Simulation summary

Calculations on PtNiAl3 [P3m1] with DFT (PBEsol) yield an in-plane ρ0 × λ (⊥ c) of 13.42 10⁻¹⁶ Ω m², a ρλ along the c-axis of 23.64 10⁻¹⁶ Ω m², a VRH Poisson's ratio of 0.272, a polycrystalline P-wave velocity of 5.871 km/s, a shear sound speed (polycrystalline) of 3.288 km/s and a Debye temperature from elastic constants of 444.4 K.
With DFT (PBE), we obtain for fcc copper (ε_biax = -2.25% in the (001) plane, all other strains zero) an in-plane ρ0 × λ (⊥ c) of 6.589 10⁻¹⁶ Ω m², a ρλ along the c-axis of 6.509 10⁻¹⁶ Ω m², an energy relative to the unstrained structure of 12.08 meV per atom and a half-trace of the in-plane stress tensor (compression negative) of -7.650 GPa.
Calculations on Ti (titanium) [Fm-3m] ((111) biaxial strain, ε = -0.8%) with DFT (PBEsol) yield an in-plane ρ0 × λ (⊥ c) of 5.249 10⁻¹⁶ Ω m², a ρλ along the c-axis of 5.082 10⁻¹⁶ Ω m², an energy relative to the unstrained structure of 1.324 meV per atom and a half-trace of the in-plane stress tensor (compression negative) of -1.672 GPa.
Calculations on Ti2C [R-3m] with DFT (PBEsol) yield an in-plane ρ0 × λ (⊥ c) of 10.33 10⁻¹⁶ Ω m² and a ρλ along the c-axis of 20.14 10⁻¹⁶ Ω m².
With DFT (PBEsol), we obtain for TiTaNb2 [P4mm] an in-plane ρ0 × λ (⊥ c) of 4.516 10⁻¹⁶ Ω m² and a ρλ along the c-axis of 5.535 10⁻¹⁶ Ω m².
Calculations on AlB2-type niobium diboride [P6/mmm] (+1% uniaxial deformation along [0001]) with DFT (PBEsol) yield an in-plane ρ0 × λ (⊥ c) of 5.965 10⁻¹⁶ Ω m², a ρλ along the c-axis of 6.000 10⁻¹⁶ Ω m², an energy relative to the unstrained structure of 1.040 meV per atom and a uniaxial stress (+ tensile, − compressive) of 3.760 GPa.
With DFT (PBEsol), we obtain for Y2C (diyttrium carbide) [R-3m] ((0001) biaxial strain, ε = -2%) an in-plane ρ0 × λ (⊥ c) of 13.77 10⁻¹⁶ Ω m², a ρλ along the c-axis of 28.95 10⁻¹⁶ Ω m², an energy relative to the unstrained structure of 10.69 meV per atom and a half-trace of the in-plane stress tensor (compression negative) of -3.993 GPa.
Calculations on B32 lithium aluminide ((001) biaxial strain, ε = -2%) with DFT (PBEsol) yield an in-plane ρ0 × λ (⊥ c) of 34.15 10⁻¹⁶ Ω m², a ρλ along the c-axis of 25.58 10⁻¹⁶ Ω m², an energy relative to the unstrained structure of 2.557 meV per atom and a half-trace of the in-plane stress tensor (compression negative) of -1.563 GPa.
Calculations on hexagonal tantalum diboride with PBE+rVV10L yield an in-plane ρ0 × λ (⊥ c) of 5.876 10⁻¹⁶ Ω m² and a ρλ along the c-axis of 5.673 10⁻¹⁶ Ω m².
With DFT (PBEsol), we obtain for fcc platinum ((001) biaxial strain, ε = +1.2%) an in-plane ρ0 × λ (⊥ c) of 3.538 10⁻¹⁶ Ω m², a ρλ along the c-axis of 3.432 10⁻¹⁶ Ω m², an energy relative to the unstrained structure of 3.439 meV per atom and a half-trace of the in-plane stress tensor (compression negative) of 2.882 GPa.
With DFT (r2SCAN), we obtain for Mo2RhPt [P4mm] (on the lattice of Ru2RhPt) an in-plane ρ0 × λ (⊥ c) of 7.337 10⁻¹⁶ Ω m² and a ρλ along the c-axis of 18.12 10⁻¹⁶ Ω m².
With DFT (PBEsol), we obtain for SrAlGe [P-6m2] an in-plane ρ0 × λ (⊥ c) of 16.53 10⁻¹⁶ Ω m² and a ρλ along the c-axis of 24.58 10⁻¹⁶ Ω m².